Calculated properties

When La2RuCu3Ge4 (space group P-4m2) is calculated with r²SCAN, the net magnetic moment is 0.00 μB/formula unit.
When LuCo3 (space group R-3m) is calculated with vdW-DF2, the total magnetization is 3.63 μB per formula unit.
We ran r²SCAN on RbTe2O6 (space group Fd-3m) and found that its net magnetic moment is 0.00 μB/formula unit.
We ran r2SCAN+rVV10 on CsHgScS3 (space group P2_1/m) and found that its total spin moment is 0.00 μB per formula unit.
We ran r2SCAN+rVV10 on C4H12CuN10O2 (space group P2_1/c) and found that its total spin moment is 1.00 μB per formula unit.
When NbSe4 (space group C2/c) is calculated with r²SCAN, the total magnetization is 0.00 μB per formula unit.
We ran r2SCAN+rVV10 on ScPd2Bi (space group Fm-3m) and found that its total spin moment per formula unit is 0.00 μB.
When Pb6Ge4Te5S5 (space group Cm) is calculated with GGA-PBE, the total magnetic moment is 0.00 μB per formula unit.